Compound & Space group & Method & Remark & Result \\
\hline
CdSb$_2$ & I4$_1$22, No. 98 & PBEsol & - & volume of the conventional unit cell (12 atoms) 367.4 Å³; volume per atom 30.62 Å³ \\
chalcopyrite MgSnP$_2$ & - & r2SCAN & - & volume of the conventional unit cell 400.3 Å³; number of formula units Z 4 \\
Rb$_4$Re$_2$O$_9$ & P1, No. 1 & r2SCAN & - & volume of the conventional unit cell (Z = 1) 304.3 Å³; volume per atom 20.29 Å³ \\
CdZnCl$_4$ & P2$_1$/m, No. 11 & r2SCAN+rVV10 & - & volume of the conventional unit cell 289.4 Å³; number of formula units Z 2 \\
In$_2$SnTe$_3$S$_2$ & P1, No. 1 & PET-OMAD-S (machine-learned potential) & - & volume of the conventional unit cell 286.1 Å³; number of atoms in the cell 8; volume per atom 35.76 Å³ \\
PbHg$_2$ZnTe$_4$ & Pmm2, No. 25 & r2SCAN & - & volume of the conventional unit cell (Z = 1) 289.8 Å³; volume per atom 36.23 Å³ \\
B$_6$C & R$\bar{3}$m, No. 166 & PET-OMat-S (machine-learned potential) & - & volume of the conventional unit cell (hexagonal axes) 326.6 Å³; number of formula units Z 6 \\
K$_3$P$_7$ & R3m, No. 160 & HSEsol & - & volume of the conventional unit cell (hexagonal axes) 919.2 Å³; number of atoms in the cell 30 \\
Pd$_3$AuSn$_2$Sb$_6$ & R$\bar{3}$, No. 148 & MACE-MPA-0 (machine-learned potential) & - & volume of the conventional unit cell (hexagonal axes) 873.8 Å³; number of formula units Z 3 \\
Pt$_3$Ag$_2$ & P$\bar{3}$m1, No. 164 & r2SCAN & - & volume of the conventional unit cell 79.45 Å³; number of atoms in the cell 5 \\
LaCuAu2 & I4/mmm & LDA & - & volume of the conventional unit cell 161.3 Å³; number of atoms in the cell 8; volume per atom 20.17 Å³ \\
CsTlGeBr$_2$Cl$_2$ & I4mm, No. 107 & r2SCAN+rVV10 & - & volume of the conventional unit cell 460.5 Å³; number of formula units Z 2 \\
Sc$_3$HfAl$_2$Rh$_6$ & Immm, No. 71 & SevenNet-l3i5 (machine-learned potential) & - & volume of the conventional unit cell 382.6 Å³; number of formula units Z 2; volume per atom 15.94 Å³ \\
ordered In$_{0.4}$Ga$_{0.6}$N & I$\bar{4}$m2, No. 119 & r2SCAN0 & - & volume of the conventional unit cell (20 atoms) 253.8 Å³ \\
Fe4IrAl5 & P4/mmm & PBEsol & - & volume of the conventional unit cell 119.0 Å³; number of atoms in the cell 10 \\
HfMoC$_2$ & R3m, No. 160 & SevenNet-0 (machine-learned potential) & - & volume of the conventional unit cell (hexagonal axes, Z = 3) 139.3 Å³; volume per atom 11.61 Å³ \\
Y$_2$Rh$_3$Ge & R$\bar{3}$m, No. 166 & r2SCAN & - & volume of the conventional unit cell (hexagonal axes) 317.7 Å³; number of formula units Z 3 \\
Cs$_2$TmZn$_3$F$_{12}$ & R$\bar{3}$m, No. 166 & r2SCAN & - & volume of the conventional unit cell (hexagonal axes, Z = 3) 885.1 Å³; volume per atom 16.39 Å³ \\
ZrSe3 & P21/m & r2SCAN+rVV10 & - & volume of the conventional unit cell 192.6 Å³; number of atoms in the cell 8 \\
NdMnO$_3$ & Pm$\bar{3}$m, No. 221 & MACE-MPA-0 (machine-learned potential) & not the ground state & volume of the conventional unit cell (5 atoms) 60.07 Å³; volume per atom 12.01 Å³ \\
Pt$_7$Cu$_2$ & P$\bar{3}$1m, No. 162 & PET-OMAD-S (machine-learned potential) & - & volume of the conventional unit cell (Z = 1) 128.7 Å³; volume per atom 14.30 Å³ \\
Mn4C2PSe & P-6m2 & HSE06 & doubtful & volume of the conventional unit cell 107.8 Å³; number of atoms in the cell 8 \\
NaMg$_9$Al$_3$ & C2/m, No. 12 & r2SCAN & - & volume of the conventional unit cell (26 atoms) 576.7 Å³ \\
rock-salt ScN & Fm-3m & PBEsol & - & volume of the conventional unit cell 89.08 Å³; number of atoms in the cell 8 \\